Formula; Space group; Theory; Calculated electronic band gap [eV]
AuPd5As; P4/mmm; MS-B86bl; 0.00